* Sc$_5$Si$_3$ [P6$_3$/mcm]: r²SCAN imaginary part of the interband dielectric function at 3 eV 12, imaginary part of the interband dielectric function at 5 eV 8.4
* AsPt$_2$ [C2/m]: r²SCAN EFG tensor eigenvalue V$_{zz}$ for As -3.39 ×10²¹ V/m², EFG asymmetry parameter η at the As site 0.75, absolute value of eQV_zz/h at the arsenic nucleus 25.5 MHz, highest As NQR frequency 13.9 MHz
* Ag$_2$Fe$_2$O$_5$Se$_2$Sr$_3$ [I4/mmm]: r²SCAN average phonon frequency of the Ag atoms 87 cm^-1, average phonon frequency of the Sr atoms 126 cm^-1, average phonon frequency of the Fe atoms 243 cm^-1, average phonon frequency of the O atoms 356 cm^-1, average phonon frequency of the Se atoms 132 cm^-1
* Ir$_4$MgSn$_6$ [I$\bar{4}$2m]: r²SCAN unscreened intraband plasma energy 3.02 eV, unscreened plasma energy (minimum over polarisation directions) 1.86 eV, lowest plasmon frequency 16.84 eV, solar absorptance of an opaque sample 56 %, fraction of daylight transmitted by a 10-nm-thick film 29 %, width of the hyperbolic region 0.11 eV
* AgBi$_3$O$_{10}$P$_2$ [P1]: r²SCAN hole effective mass at 2° from the c axis 1.2 mₑ, effective mass of holes at 8° to the ac-plane normal 5.4 mₑ, hole effective mass at 8 degrees from the direction perpendicular to the bc plane 19 mₑ
* ordered YTe$_{0.75}$Se$_{0.25}$ [Cmmm]: r2SCAN+rVV10 density of states at the Fermi level with spin-orbit coupling 0.41 per eV per atom
* Cr (110)/YVO$_4$ (100): r2SCAN+rVV10 metal–substrate distance 1.22 Å
* Ba$_3$OS$_2$ [P$\bar{3}$m1], +0.8% uniaxial strain along [1-100]: B1WC calculated energy band gap 3.03 eV
* Ba$_3$CrO$_6$ [Cmc2$_1$]: r²SCAN lattice vibrational free energy at 50 K 55 meV/atom, lattice vibrational free energy at 100 K 50 meV/atom, lattice vibrational free energy at 200 K 33 meV/atom, lattice vibrational free energy at 298 K 7 meV/atom, lattice vibrational free energy at 600 K -110 meV/atom, lattice vibrational free energy at 1000 K -321 meV/atom
* ScZr$_7$ [P$\bar{6}$m2], spin-orbit: if heavy: r2SCAN with the coupling to phonons Sommerfeld coefficient γ (r2SCAN, SOC-corrected where applicable) 16.61 mJ/(mol K²)
* O$_3$SeSr (100) surface [Pnma], 18.7 Å film: r2SCAN+D3(BJ)-ATM CBM depth below vacuum 1.58 eV
* In$_2$Pd$_2$RhSnY$_3$ [Cm]: r²SCAN electronic DOS in a window of about ±0.4 eV centered on the Fermi energy 0.607 states/eV per atom
* Dy2Co(SO4)2(TeO3)2 [P-1, No. 2]: r2SCAN+U mean local plus induced spin moment per Co atom 3 μB
* ScPdPt2 [P4/mmm]: PBEsol + spin-orbit coupling electron–phonon coupling constant λ 0.30, proportion of the total e-ph coupling strength λ carried by the three lowest-lying branches 41 %, T$_c$ 0.00 K, anisotropic superconducting transition temperature 0.00 K, phonon-enhanced Sommerfeld coefficient 10 mJ/(K² mol of formula units), density of states at the Fermi level for both spins 0.84 per eV per atom
* ordered In$_{0.25}$Ga$_{0.75}$Se [P6$_3$mc]: r2SCAN+rVV10 (remark: without LO-TO splitting) top zone-centre optical mode 303 cm^-1
* C$_{30}$H$_{48}$O$_2$ [P$\bar{1}$]: r2SCAN+rVV10 E$_{hull}$ 81 meV/atom, cohesive energy 4.54 eV atom⁻¹, ρ 1.19 g/cm3